Calculated properties

Compound & Symmetry & System & Functional & Remark & Result \\
\hline
full-Heusler Fe2TiSi & - & Ti monovacancy (VTi), optimal growth conditions for forming the defect & r²SCAN with HSE06 band edges & - & ΔEf(q = +2) with the Fermi energy at the VBM 2.01 eV; ΔEf(q = +1) with the Fermi energy at the VBM 2.39 eV; ΔEf(q = 0) with the Fermi energy at the VBM 2.79 eV; ΔEf(q = -1) with the Fermi energy at the VBM 3.58 eV; ΔEf(q = -2) with the Fermi energy at the VBM 4.71 eV; ΔEf(q = -3) with the Fermi energy at the VBM 5.39 eV \\
LiNbO3-type zinc metagermanate & No. 161 & Ge self-interstitial (Ge_i), optimal growth conditions for forming the defect & r²SCAN with HSE06 band edges & - & ΔEf(q = +2) with the Fermi energy at the VBM -0.28 eV; ΔEf(q = +1) with the Fermi energy at the VBM 2.97 eV; ΔEf(q = 0) with the Fermi energy at the VBM 6.42 eV \\
Cu2HgSiTe3S & Cm & Te vacancy, site 2a at 0.64 0 0.19, in the growth that favours it most & r²SCAN+rVV10 with HSE06 band edges & - & ΔEf(q = +2) with the Fermi energy at the VBM 1.89 eV; ΔEf(q = 0) with the Fermi energy at the VBM 1.43 eV; ΔEf(q = -1) with the Fermi energy at the VBM 2.00 eV; ΔEf(q = -2) with the Fermi energy at the VBM 2.87 eV \\
double perovskite La2MgGeO6 & - & Mg-on-La antisite defect (MgLa), optimal growth conditions for forming the defect & r²SCAN with HSE06 band edges & further charges may be stable & ΔEf(q = +1) with the Fermi energy at the VBM 1.84 eV; ΔEf(q = -1) with the Fermi energy at the VBM 3.78 eV \\